Compound & Space group & Case & experiment & Functional & Remark & Result \\
\hline
BaSrCu$_{10}$ & Pmmm & - & - & r2SCAN & - & DOS at the Fermi level 0.45 per eV per atom \\
Li$_{5}$Pt & P$\bar{6}$2m & - & - & HISS+SOC & - & N(E) within ~0.2 eV of E$_{F}$ 0.235 states/eV per atom \\
La$_{6}$Pt$_{3}$Ge & P2$_{1}$/m & - & - & r2SCAN & - & ΔE$_{f}$ -0.97 eV/atom \\
Na$_{2}$MgZrSeS$_{3}$ & Pm & - & - & PBEsol & - & lowest ω$_{opt}$(Γ) (< 0 if imaginary) 72.76 cm⁻¹ \\
YAuSi$_{2}$ & P2$_{1}$/m & - & - & r2SCAN & - & ⟨V$_{Bader}$⟩(Y) 15.7 Å³; ⟨V$_{Bader}$⟩(Au) 24.5 Å³; ⟨V$_{Bader}$⟩(Si) 17.7 Å³ \\
CuAl$_{8}$ (100) & I4/mmm & 8.4 Å film & - & HISS & - & N(E) within ~0.2 eV of E$_{F}$ 0.244 states/eV per atom \\
AgZn$_{7}$Ga$_{4}$ & P$\bar{3}$m1 & - & - & HSE06 & - & N(E) within ~0.4 eV of E$_{F}$ 0.246 states/eV per atom \\
V$_{5}$Mn$_{2}$Ru (001) & P4/mmm & - & - & r2SCAN & - & γ$_{surf}$ 2.73 J/m² \\
CaPt6B4 & P-3m1 & - & - & r2SCAN & - & imaginary part of the interband dielectric function at 3 eV 9.4; imaginary part of the interband dielectric function at 5 eV 7.1 \\
La6GeSb5 & C2/m & - & - & r2SCAN+rVV10 & metallic, and in good metals electrons carry most of the heat & Pugh's ratio B/G 2.12; longitudinal speed of sound 3.89 km s⁻¹; transverse sound velocity 2.09 km s⁻¹; average sound velocity 2.34 km s⁻¹; Debye characteristic temperature 215 K; lower limit of lattice thermal conductivity 0.43 W m-1 K-1 \\
La$_{2}$ScPt$_{4}$Ga$_{3}$ & P$\bar{4}$m2 & - & - & r2SCAN & - & mean atomic volume 20.1 A^3/atom \\
Rb$_{2}$LiFeMo$_{3}$O$_{12}$ & Pnma & - & - & r2SCAN+U & - & ΔE$_{hull}$ 1 meV atom⁻¹; crystallographic density D$_{x}$ 3.90 g cm⁻³ \\
amorphous Al46Ba38Hf16 oxide & - & - & - & r2SCAN+rVV10 & a learned potential made the glass & Cahill-Pohl lower limit to the thermal conductivity at 300 K 0.74 W m-1 K-1; high-temperature k$_{min}$ from the Cahill model 0.80 W m-1 K-1; compressional wave velocity 4.37 km s⁻¹; transverse speed of sound 2.34 km s⁻¹ \\
RaPb$_{3}$Br$_{8}$ & Pm$\bar{3}$m & - & - & r2SCAN shifted to the HSE06 gap + SOC & - & optical absorption edge at 10 μm⁻¹ (direct transitions only) 3.57 eV; direct absorption coefficient at 589 nm 0.00 per μm; ideal solar cell efficiency for a 0.5 μm thick absorber with direct absorption only 3.3 % \\
MgZn2Te3 & Cc & electrons & - & HSE06 + SOC & - & absolute Seebeck coefficient S(T = 600 K) at doping level N = 1e+18 cm⁻³ -340 uV/K; absolute Seebeck coefficient S(T = 600 K) at doping level N = 1e+19 cm⁻³ -161 uV/K; absolute Seebeck coefficient S(T = 600 K) at doping level N = 1e+20 cm⁻³ -92 uV/K \\
ZnSnAs$_{2}$(110)/cubic CdSe(110) & - & - & - & HSE06 & not checked against measurements & ΔE$_{v}$ (ZnSnAs$_{2}$ relative to CdSe) 0.91 eV; ΔE$_{c}$ (ZnSnAs$_{2}$ relative to CdSe) 0.18 eV \\
LaFe2Ge2 & I4/mmm & - & - & r2SCAN & - & mean atomic volume 17.2 A^3/atom \\
Ag3TaSe2S2 & Cmm2 & - & - & r2SCAN+rVV10 & - & sulfur electric field gradient (V$_{zz}$) -3.40 ×10²¹ V/m²; (V$_{xx}$ − V$_{yy}$)/V$_{zz}$ at the S site 0.02; magnitude of e²qQ/h at the S site 5.71 MHz; S NQR frequency ν$_{NQR}$ (highest line) 2.85 MHz \\
Bi$_{3}$InS$_{6}$ & R3m & - & - & r2SCAN+rVV10 & - & hole effective mass in the ab plane 1.1 m_0; c-axis hole mass m$_{h}$,c 0.96 m_0 \\
Sc$_{4}$Te$_{3}$Se & Cmmm & - & - & r2SCAN & - & bulk modulus B 71 GPa \\
CdTe & Pbca & - & CdTe (F-43m): band gap 1.45 eV (298 K); CdTe (β, F-43m): band gap 1.44 eV (300 K) & HSE06 & - & computed lowest direct bandgap 1.67 eV; computed band-gap energy (incl. SOC) 1.41 eV; computed E$_{g}$^dir (with SOC) 1.41 eV \\
In$_{4}$SiS$_{4}$ & Cc & - & - & r2SCAN+rVV10 & - & density of states effective mass for electrons 1.5 m_0; effective conduction band density of states (300 K) 4.6e+19 cm⁻³; energy separation to the next conduction band 0.38 eV; hole mass 0.70 m_0; m$_{dh}$* 1.8 m_0; valence band effective density of states N$_{v}$ at 300 K 5.8e+19 cm⁻³ \\
GaN & - & complex of a substitutional B impurity at the Ga site and a substitutional C impurity at the N site & - & r2SCAN & B_Ga–C_N(+3) has rearranged away from the named sites & ε(+3/0) − E$_{v}$ 0.09 eV \\
K$_{2}$CdCrCl$_{6}$ & P2$_{1}$/c & - & - & r2SCAN+U+rVV10 & - & chromium electric field gradient (V$_{zz}$) -7.45 ×10²¹ V/m²; (V$_{xx}$ − V$_{yy}$)/V$_{zz}$ at the Cr site 0.09; magnitude of e²qQ/h at the Cr site 27.0 MHz; Cr NQR frequency ν$_{NQR}$ (highest line) 13.5 MHz \\
Mg7SCl12 & R-3 & - & - & r2SCAN & - & ΔE$_{hull}$ 30 meV atom⁻¹; E$_{coh}$ per atom 3.61 eV/atom; crystallographic density D$_{x}$ 2.37 g cm⁻³ \\
Ti$_{5}$NbSb$_{2}$ & P$\bar{4}$m2 & - & - & r2SCAN & - & shear modulus μ 63.4 GPa; elastic modulus 163 GPa; Poisson's coefficient ν 0.29; crystallographic density D$_{x}$ 6.66 g cm⁻³; incompressibility K 128 GPa; universal elastic anisotropy index 0.49 \\
Na$_{3}$Ca$_{3}$GaP$_{4}$ & P6$_{3}$mc & - & - & r2SCAN & - & C$_{11}$ 81.6 GPa; C$_{12}$ 31.7 GPa; C$_{13}$ 21.7 GPa; C$_{33}$ 90.6 GPa; C$_{44}$ 24.0 GPa \\
Sr$_{2}$Pt$_{2}$Bi$_{3}$ & C2/m & - & - & r2SCAN+rVV10 & - & small-sphere absorption in water over the 400–700 nm range 18 μm²/μm³; small-sphere absorption in water over the 700–1350 nm range 6.2 μm²/μm³ \\
C12H14N2O7S & P-1 & - & - & r2SCAN + SOC & - & valence-band spin splitting 0.00 meV; spin-splitting parameter α of the valence band 0.00 eV Å; spin-splitting energy ΔE (CB) 0.00 meV; spin-splitting coefficient α$_{CB}$ 0.00 eV Å \\
HfSiO$_{4}$ & I4$_{1}$/amd & complex of a substitutional La impurity at the Hf site and a substitutional P impurity at the Si site & - & r2SCAN & - & complex binding energy (energy released on pairing) for La$_\text{Hf}^{0}$ + P$_\text{Si}^{+1}$ -> (La$_\text{Hf}$–P$_\text{Si}$)$^{+1}$ 0.26 eV; complex binding energy (energy released on pairing) for La$_\text{Hf}^{-1}$ + P$_\text{Si}^{+1}$ -> (La$_\text{Hf}$–P$_\text{Si}$)$^{0}$ 0.50 eV; complex binding energy (energy released on pairing) for La$_\text{Hf}^{-1}$ + P$_\text{Si}^{-1}$ -> (La$_\text{Hf}$–P$_\text{Si}$)$^{-2}$ 0.12 eV \\
Ti4AuAg & Cmmm & - & - & HSE06 & - & Θ$_{D}$ (elastic) 372.1 K \\
anhydrite (CaSO$_{4}$) & Cmcm & - & - & r2SCAN & - & rms atomic displacement of calcium per Cartesian direction at 0 K 0.049 Å; rms atomic displacement of sulfur per Cartesian direction at 0 K 0.042 Å; rms atomic displacement of oxygen per Cartesian direction at 0 K 0.063 Å \\